ZrCoTlSe3 [P21/m, No. 11] | r2SCAN+rVV10 | conduction-band effective mass 0.88 m_e
Zr2Mo3Ge4 [P21/c] | PET-OMat-S (machine-learned potential) | lowest zone-centre optic mode frequency (negative when imaginary) 65.97 cm-1
Mg2InO4H3 [P21/m, No. 11] | HSEsol | magnetic moment per atom 0.00 Bohr magnetons per atom
Hg3Cd3Zn2S8 [R3m] | HSE06 | theoretical energy band gap 1.56 eV